Calculated properties

Compound, Space group, Method, Energy above hull [meV/atom], Cohesive energy [eV/atom], States at Fermi level [per eV per atom], Unenhanced Sommerfeld coefficient [mJ/(mol K²)], Density [g/cm³], Formation energy with spin-orbit coupling [eV/atom]
SnTe₅, "P2/m, no. 10", r2SCAN+rVV10, 42, 2.72, 0.40, 5.70, 6.51, -0.054